DFT results

GaGe2Li5O8 in #4 by r²SCAN shifted to the HSE06 gap => photon energy hν at the 1 per micron onset of direct absorption 5.19 eV, calculated E_onset − Eg 0.15 eV, photon energy hν at the 10 per micron onset of direct absorption 6.11 eV, 589 nm absorption coefficient due to k-conserving transitions 0.00 per μm, ideal solar cell efficiency η (thickness L = 0.5 μm, direct absorption) 0.0 %